HSE06 hybrid DFT gives Al on Si's site next to Al on Si's site in ZrSiO4 (I41/amd) (remark: the host may rearrange around Al_Si–Al_Si(+1)) an E$_{b}$ (Al$_{Si}^{0}$ + Al$_{Si}^{+}$ → (Al$_{Si}$–Al$_{Si}$)$^{+}$, positive if bound) of 1.11 eV.
r2SCAN meta-GGA gives RhNb3S6 (P6322) a color coordinate L* of 67, a CIE a* of -1, a b* of 0.00 and a CIELAB chroma C* of 1.
DFT-LDA gives the Ba-Rh-Ir-Sn compound BaRhIrSn$_{2}$ (I$\bar{4}$m2) a N(E) within ~0.2 eV of E$_{F}$ of 0.450 states/eV per atom.
r²SCAN+rVV10 gives the scandium telluride ScTe$_{2}$ (C2/m) a mean atomic volume of 26 Å3/atom.
r²SCAN with HSE06 band edges predicts that a Ta-for-W substitution (TaW) in barium tungsten oxide Ba$_{3}$W$_{2}$O$_{9}$ (R$\bar{3}$c) has an acceptor ionization energy (0/-) of 1.25 eV and a transition level ε(0/-) measured down from the CBM of 3.76 eV.
r²SCAN+rVV10 gives Cd$_{3}$Cl$_{2}$O$_{6}$Te$_{2}$ (C2/m) a hole eff. mass (b direction) of 0.95 m₀, a hole mass 5° off [10$\bar{1}$] of 1.1 m₀ and a m$_{h}$* (22° from c*) of 2.4 m₀.
DFT (PBEsol) predicts that the scandium titanium phosphide ScTiP$_{2}$ (R$\bar{3}$m) (remark: without LO-TO splitting) has a top zone-centre optical mode of 379 cm^-1.
self-consistent phonons (a learned potential corrected by r²SCAN+rVV10, on DFT's structure as the potential relaxed it when warm) predicts that Rb2NaIn3Te6 (Ibam) (temperature: 300) has a minimum T with no imaginary phonon modes (SCPH + r²SCAN-corrected MLIP) of 0.0 K and a degree of anharmonicity σ at 300 K from SCPH with a machine-learned potential corrected to r2SCAN, neglecting zero-point vibrations of 0.25.
r²SCAN+rVV10 with HSE06 band edges gives S vacancy in Sb2S3 (C2/m) (site 4i at 0.43 0 0.15, in the growth that favours it most) (remark: further charges may be stable) a midgap formation energy of 0.69 eV.
r2SCAN meta-GGA gives the Sr-Mg-Ga compound Sr$_{3}$Mg$_{3}$Ga$_{8}$ (Immm) a worst-axis ρ$_{0λ}$ of 38.3 ×10⁻¹⁶ Ω m².
r2SCAN meta-GGA gives Zn5Al4 (I4/mmm) a N(E$_{F}$) of 0.28 per eV per atom.
r2SCAN meta-GGA gives SnSi4C5 (I-4) an incompressibility of 207 GPa.
DFT (PBEsol) gives the lead zinc sulfide Pb$_{3}$ZnS$_{4}$ (Amm2) a calculated E$_{g}$^dir of 0.868 eV.
r²SCAN with HSE06's shift gives melt-quenched amorphous Sn$_{20.5}$W$_{6.4}$Al$_{5.1}$O$_{67.9}$ (remark: a learned potential made the glass) a calculated E$_{g}$ (Tauc) of 3.411 eV and an index of refraction (n) for 633 nm light of 1.977.
r2SCAN meta-GGA predicts that the iron gold oxide Fe$_{3}$AuO (Cmcm) has a slope of ln(magnetic moment) vs. ln(volume) of 0.40 and a bulk modulus −V(∂P/∂V) of 157 GPa.
HSE06 hybrid DFT gives Rb3Nb(O2)4 (I-42m) a calculated energy band gap of 4.7 eV.
r²SCAN+U+rVV10 predicts that the manganese platinum iodide Mn$_{2}$PtI$_{8}$ (C2/m) has a calculated lowest direct bandgap of 1.23 eV and a calculated energy gap including spin-orbit interaction of 0.94 eV.
DFT (PBEsol) predicts that the Mn-Fe-Pt compound Mn$_{3}$FePt$_{4}$ (P4/mmm) (remark: not the ground state) has a density ρ of 14.74 g/cm^3, a mean nearest-neighbor separation of 2.666 Å, an a-axis length of 2.807 Å, a c-axis length of 14.32 Å and an average distance from the Pt site to its first coordination shell of 2.777 Å.
r²SCAN with HSE06 band edges predicts that a Nd-for-Mg substitution (NdMg) in GeMg$_{2}$N$_{4}$Sn (Pmn2$_{1}$) (reservoirs: phases into which the host would decompose) has a midgap formation energy of 1.14 eV.
r²SCAN+U predicts that the zinc gallium chromium oxide ZnGaCrO$_{4}$ (Imma) has a K/G of 2.35, a P-wave velocity V$_{P}$ of 7.33 km/s, a transverse wave speed c$_{T}$ of 3.82 km/s, a Debye velocity of 4.27 km/s, a Debye temperature of 584 K and a lower limit of lattice thermal conductivity of 1.8 W/m·K.
DD-RSH-CAM gives a W-for-Ta substitution (WTa) in magnesium tantalum nitride Mg$_{2}$TaN$_{3}$ (C2/m) (remark: further charges may be stable) a transition level ε(+/0) measured from the VBM of 1.73 eV, a donor ionization energy (+/0) of 0.67 eV, an acceptor ionization energy (0/-) of 2.20 eV and a transition level ε(0/-) measured down from the CBM of 0.20 eV.
r²SCAN + SOC gives valence-band holes in anti-Ruddlesden-Popper Ca$_{4}$OP$_{2}$ a thermoelectric power (TEP) at 900 K with doping of 1e+18 per cubic centimetre of 712 μV K⁻¹, a thermoelectric power (TEP) at 900 K with doping of 1e+19 per cubic centimetre of 514 μV K⁻¹, a thermoelectric power (TEP) at 900 K with doping of 1e+20 per cubic centimetre of 320 μV K⁻¹ and a thermoelectric power (TEP) at 900 K with doping of 1e+21 per cubic centimetre of 146 μV K⁻¹.
r2SCAN meta-GGA predicts that the calcium lead osmium oxide Ca$_{2}$PbOsO$_{6}$ (R3) has a net spin moment of 0.2 μB per atom.
HSE06 hybrid DFT predicts that CaCd3Cl8 (R-3m) has a calculated lowest direct bandgap of 5.00 eV and a calculated energy gap including spin-orbit interaction of 4.98 eV.